First-principles data

At the DFT (PBEsol) level, orthorhombic TcSb₂ in Pnnm shows an E_f of -0.01 eV atom⁻¹.